DFT results

Q: What does r2SCAN+rVV10 give for orthorhombic Bi2MoO5 (space group Cmmm)?
A: The mean atomic volume is 16.6 Å^3/atom.